Simulation summary

indium(II) sulfide (space group No. 194) / r2SCAN+rVV10 / stiffness matrix element C<sub>11</sub>: 81.8 GPa / stiffness matrix element C<sub>12</sub>: 28.4 GPa / stiffness matrix element C<sub>13</sub>: 13.9 GPa / stiffness matrix element C<sub>33</sub>: 36.9 GPa / stiffness matrix element C<sub>44</sub>: 10.3 GPa
Fe<sub>2</sub>CoPt<sub>6</sub> (space group No. 69) / r²SCAN / DOS(E<sub>F</sub>): 0.45 per eV per atom
Sr<sub>2</sub>IrAgN (space group No. 123) / r²SCAN / Im ε<sub>inter</sub> at ħω = 3 eV: 8.3 / Im ε<sub>inter</sub> at ħω = 5 eV: 2.9
Cd<sub>4</sub>ZnSe<sub>5</sub> (space group No. 160), H at an interstitial site (H<sub>i</sub>), under the most favorable growth conditions for the defect / r2SCAN+rVV10 with HSE06 band edges / defect formation energy ΔH<sub>D</sub>,q (q = +1, E<sub>F</sub> = E<sub>V</sub>): 0.75 eV / defect formation energy ΔH<sub>D</sub>,q (q = -1, E<sub>F</sub> = E<sub>V</sub>): 3.27 eV
Ba<sub>2</sub>Pd<sub>6</sub>AgGe (space group No. 12) / r²SCAN / formation energy per atom: -0.51 eV atom⁻¹
GdAuOS (space group No. 17) / r²SCAN / mean atomic volume: 21.9 Å³ per atom
CaPbY<sub>4</sub>O<sub>8</sub> (space group No. 216) / HSE / formation energy per atom: -3.24 eV atom⁻¹
MnSc<sub>2</sub>TeO<sub>8</sub> (112) surface (space group No. 65), 4 O termination above MnSc<sub>2</sub>Te, from the bulk band edges / HSE / surface electron affinity χ: 5.48 eV
Pt(110)/1L GaTe / r2SCAN+rVV10 with HSE06 band edges (remark: this method failed a lab check: a barrier's change between two contacts, against spectra) / Schottky barrier Φ<sub>n</sub>: 0.884 eV / Schottky barrier Φ<sub>p</sub>: 1.239 eV
Ge<sub>2</sub>TeI<sub>2</sub> (space group No. 166) / r²SCAN / crystal density: 5.27 g/cm^3 / energy above the convex hull of competing phases: 43 meV per atom / cohesive energy per atom: 2.68 eV atom⁻¹
RuAl<sub>2</sub> (space group No. 139), electron carriers / r2SCAN + SOC (remark: The undoped crystal's own electrons and holes change the coefficient by 10 μV/K or more up to 10²⁰ per cm³ at 300 K, up to 10²¹ at 600 K and up to 10²¹ at 900 K, and the second set's often at heavier doping and lower temperature too. Those values, of which some even have their sign reversed, hang on the overlap, and on giving electrons and holes the same relaxation time. HSE06 gives these bands a gap of 0.45 eV) / maximum power factor per unit relaxation time (PF/τ) at room temperature: 29 ×10¹⁰ W/(m K² s) / maximum power factor per unit relaxation time (PF/τ) at 600 K: 68 ×10¹⁰ W/(m K² s) / maximum power factor per unit relaxation time (PF/τ) at 900 K: 67 ×10¹⁰ W/(m K² s)
CdCoIO<sub>6</sub> (space group No. 149) / r²SCAN / shortest Co–O distance: 1.90 Å / shortest I–O distance: 1.90 Å / shortest Cd–O distance: 2.31 Å
rhombohedral dysprosium oxide fluoride / HSE (remark: 4f levels left out) / calculated smallest direct band-gap energy E<sub>g</sub>,dir: 6.66 eV
Zr<sub>8</sub>O<sub>10</sub>N<sub>2</sub>Se<sub>3</sub> (space group No. 166) / HSE / calculated smallest direct band-gap energy E<sub>g</sub>,dir: 1.98 eV / calculated band gap in the presence of spin-orbit coupling: 0.54 eV
CsNaZnS<sub>2</sub> (space group No. 15) / r2SCAN+rVV10 / convex hull distance ΔE<sub>hull</sub>: 0.0 meV per atom / cohesive energy per atom: 3.19 eV atom⁻¹ / crystal density: 3.68 g/cm^3
RbBaRhF<sub>6</sub> (space group No. 216) / RS-DDH / calculated minimum vertical band gap: 6.932 eV
Ra4LuMn3O12 (space group R-3m) / r2SCAN+U / N(E<sub>F</sub>) including spin-orbit coupling: 0.46 per eV per atom
PdAg (0001) surface (space group No. 166) / r²SCAN / surface energy: 0.97 J/m2
SrSn<sub>4</sub>Se<sub>5</sub> (space group No. 71) / r2SCAN+rVV10 (remark: has imaginary modes; without LO-TO splitting) / highest-frequency Γ mode without LO–TO splitting: 185 cm-1
Ba2IrAuN (space group P4/mmm) / r2SCAN+rVV10 / mean atomic volume: 24.6 Å³ per atom
Am<sub>2</sub>AlH<sub>7</sub> (space group No. 15) / r²SCAN / mean Bader charge on americium atoms: 1.39 e / mean Bader charge on aluminum atoms: 2.32 e / mean Bader charge on hydrogen atoms: -0.73 e
Ru2RhPt (space group P4mm) / r²SCAN / shear modulus μ: 171 GPa / modulus of elasticity in tension: 432 GPa / lateral contraction ratio ν: 0.26 / crystal density: 14.8 g/cm^3 / K: 304 GPa / universal elastic anisotropy index: 0.26
CrTi<sub>2</sub>S<sub>6</sub> (space group No. 12) / r2SCAN+rVV10 / shortest Ti–S distance: 2.36 Å / shortest Cr–S distance: 2.37 Å
Gd<sub>3</sub>ONS<sub>2</sub> (space group No. 12) / r²SCAN / N NQCC (absolute value): 0.804 MHz / highest N NQR frequency: 0.648 MHz
TlBe<sub>2</sub>CrF<sub>8</sub> (space group No. 148) / r2SCAN+U / ab-plane hole mass: 3.0 m_0
UReC<sub>2</sub> (space group No. 62) / r²SCAN / DOS-weighted average of E − E<sub>F</sub> over occupied C 2p states: -4.21 eV
Zn<sub>2</sub>Ni<sub>11</sub>O<sub>13</sub> (011) surface (space group No. 71), a half layer of Ni termination above O, Ni, O, Zn, O, Ni, O, Ni, O, Ni, O and Ni / r2SCAN+U / energy of filled surface states above the top of the valence band: 0.68 eV / energy separation of unfilled surface states below the conduction-band bottom: 0.60 eV / mean of the two principal surface stresses (tension positive): 2.6 N/m
YScMgRu (space group No. 99) / r²SCAN / shortest Sc–Ru distance: 2.75 Å / shortest Y–Ru distance: 2.94 Å / shortest Sc–Mg distance: 3.25 Å
C<sub>16</sub>H<sub>14</sub>O<sub>10</sub> (space group No. 2) / r2SCAN+rVV10 / carbon 2p occupation number per atom: 2.5 / centre of gravity of the occupied C 2p states with respect to the top of the valence band: -4.91 eV / hydrogen 1s occupation number per atom: 0.5 / centre of gravity of the occupied H 1s states with respect to the top of the valence band: -6.53 eV / oxygen 2p occupation number per atom: 4.7 / centre of gravity of the occupied O 2p states with respect to the top of the valence band: -4.11 eV
TmBi<sub>2</sub>O<sub>4</sub>Cl (space group No. 123) / r²SCAN / splitting of the top two valence bands: 0.69 eV
In<sub>5</sub>GaAs<sub>4</sub>Sb<sub>2</sub> (space group No. 21) / r2SCAN+rVV10 / mean atomic volume: 29.2 Å³ per atom
sodium metagallate (space group No. 166), calculated at 600 K / r²SCAN / single-grain lattice thermal conductivity κ<sub>l</sub> (a axis, 100 nm grain): 5.9 W/m-K / lattice thermal conductivity κ<sub>L</sub> of an individual 100 nm crystallite along the b axis: 5.9 W/m-K / c-axis κ<sub>ph</sub> within one 100 nm crystallite: 2.7 W/m-K